Calculated properties

delafossite CuNbN$_{2}$; SCAN; unit cell volume (hexagonal axes, Z = 3) 148.1 Å³